Calculated properties

| Crystal | Space group | Functional | Si–Se nearest-neighbor distance [angstrom] | Pd–Se nearest-neighbor distance [angstrom] |
|---|---|---|---|---|
| PdSiSe3 | C2/m, no. 12 | r²SCAN+rVV10 | 2.28 | 2.45 |